DFT results

## Ca2LaIn9 [P4/mmm]
GGA-PBEsol results
unit cell volume (Z = 1): 302.8 Å³

## MgAu₃Al₅ [Imm2, No. 44]
GGA-PBEsol results
unit cell volume: 333.4 Å³
number of atoms in the cell: 18

## AgZnTe₂ [Amm2, No. 38]
PET-OMAD-S (machine-learned potential) results
volume of the conventional unit cell: 927.7 Å³
number of formula units Z: 8

## SbMoN [P4/nmm, No. 129]
GGA-PBEsol results
unit cell volume: 99.70 Å³
number of atoms in the cell: 6

## Y₄Au₆SiGe [Fmm2, No. 42]
GGA-PBEsol results
volume of the conventional unit cell: 980.9 Å³
number of formula units Z: 4

## Ca₂ZrTiO₆ [Amm2, No. 38]
GGA-PBEsol results
unit cell volume: 258.5 Å³
number of atoms in the cell: 20
volume per atom: 12.93 Å³

## LaYGeMoO8 [I-4]
r2SCAN+D3(BJ) results
unit-cell volume (24 atoms): 304.1 Å³

## CaMoTeO₆ [P4̄2₁m, No. 113]
r2SCAN+rVV10 results
cell volume V: 253.8 Å³
number of atoms in the cell: 18
volume per atom: 14.10 Å³

## Ca₃Zn₂Ga [P4/mmm, No. 123]
GGA-PBEsol results
unit cell volume: 141.4 Å³
number of atoms in the cell: 6

## LaAlSi [I4₁md, No. 109]
PBE+D3 results
unit cell volume (Z = 4): 268.9 Å³

## hexagonal lanthanum oxide [P3̄m1, No. 164]
r2SCAN+rVV10 results
unit cell volume (Z = 1): 81.20 Å³
volume per atom: 16.24 Å³

## AlTi₄N₅ [R3m, No. 160]
r²SCAN results
unit cell volume (hexagonal axes): 1163 Å³
number of formula units Z: 12